DFT results

[GGA-PBEsol] Li6CS in P-6m2: unit-cell volume = 95.57 Å³, number of formula units Z = 1, volume per atom = 11.95 Å³
[r2SCAN+rVV10] RbNaI2O6 in Pm: unit-cell volume = 174.9 Å³, number of formula units Z = 1, volume per atom = 17.49 Å³
[SevenNet-l3i5 (machine-learned potential)] MgCeSn in I4/mmm: unit-cell volume (12 atoms) = 326.7 Å³
[r²SCAN] Ge3C in P3m1: unit-cell volume = 68.45 Å³, number of formula units Z = 1
[r2SCAN+U] ureyite (NaCrSi2O6): unit-cell volume = 420.4 Å³, number of atoms in the cell = 40
[LDA] Sn4Cd2Te3S3 in Amm2: unit-cell volume (24 atoms) = 617.4 Å³
[HSE06] B2 YRh in Pm-3m: unit-cell volume = 39.65 Å³, number of formula units Z = 1
[GGA-PBEsol] A15 Nb3Os in Pm-3n: unit-cell volume (Z = 2) = 133.5 Å³, volume per atom = 16.69 Å³
[r2SCAN-L] BaGe3Te4 in Pm: unit-cell volume (Z = 1) = 261.0 Å³
[GFN1-xTB (tight binding)] AlB3N3P in Pmm2: unit-cell volume (8 atoms) = 93.87 Å³, volume per atom = 11.73 Å³
[r2SCAN+rVV10] CoSc7Cl12 in R-3: unit-cell volume (hexagonal axes, Z = 3) = 1361 Å³
[r2SCAN+rVV10] RbRuBrF5 in P2_1/m: unit-cell volume = 275.4 Å³, number of formula units Z = 2
[r2SCAN+rVV10] Rb8Hg4InVSi2Te16 in P-42m: unit-cell volume (Z = 1) = 1113 Å³, volume per atom = 34.79 Å³
[r²SCAN] CaCu4Al in Cmmm: unit-cell volume = 184.4 Å³, number of formula units Z = 2, volume per atom = 15.37 Å³
[BEEF-vdW] Ti3NiS6 in R-3: unit-cell volume (hexagonal axes, 30 atoms) = 515.9 Å³
[MACE-MPA-0 (machine-learned potential)] PtAgCuAl in Pmmm: unit-cell volume (Z = 1) = 58.50 Å³
[PET-OMat-S (machine-learned potential)] NbWAs2P2 in Cm: unit-cell volume (Z = 2) = 202.6 Å³
[r2SCAN+rVV10] LiCaGaN2 in P2_1/c: unit-cell volume (Z = 4) = 232.2 Å³
[r²SCAN] petzite Ag3AuTe2: unit-cell volume (48 atoms) = 1145 Å³
[r2SCAN+rVV10] NaBi15O8F32 in P1: unit-cell volume = 763.8 Å³, number of atoms in the cell = 56, volume per atom = 13.64 Å³
[HSE06] In2Al4As5P in P3m1: unit-cell volume = 290.0 Å³, number of formula units Z = 1
[SevenNet-0 (machine-learned potential)] anatase-type tin dioxide in I4_1/amd: unit-cell volume = 170.9 Å³, number of atoms in the cell = 12
[PET-OMat-S (machine-learned potential)] TiRu2Cu in P4/mmm: unit-cell volume = 54.74 Å³, number of formula units Z = 1, volume per atom = 13.69 Å³
[r²SCAN] Mo3Zn3N in Fd-3m: unit-cell volume (Z = 16) = 1426 Å³
[r²SCAN] double perovskite Ca2LaRuO6: unit-cell volume (Z = 2) = 271.8 Å³
[MS2] TaTiWMo in F-43m: unit-cell volume = 256.4 Å³, number of formula units Z = 4
[r²SCAN] Mg2ZnN2 in I4/mmm: unit-cell volume (10 atoms) = 159.0 Å³, volume per atom = 15.90 Å³
[r²SCAN] PbRe2O8 (lead perrhenate) in P31m: unit-cell volume = 519.8 Å³, number of atoms in the cell = 33
[HSE06] rhombohedral BiAlO3: unit-cell volume (hexagonal axes, Z = 6) = 333.0 Å³, volume per atom = 11.10 Å³
[r²SCAN] Ca2AlBiO6 in I4/m: unit-cell volume (20 atoms) = 236.3 Å³
[r²SCAN] Ag2BeSnTe4 in I-42m: unit-cell volume = 485.6 Å³, number of formula units Z = 2, volume per atom = 30.35 Å³
[r²SCAN] CoIrGa2 in Fm-3m: unit-cell volume = 208.5 Å³, number of formula units Z = 4